At the r2SCAN+U level, Ba4 Mn1 O12 Sn3 (No. 229) shows an E_form of -2.51 eV/atom.